DFT results

Tl2MnSnTe4 [I-42m] | the RPA on the spins' coupling (on r²SCAN+U's orbitals) | lead of parallel spins by the RPA: -8 meV per magnetic atom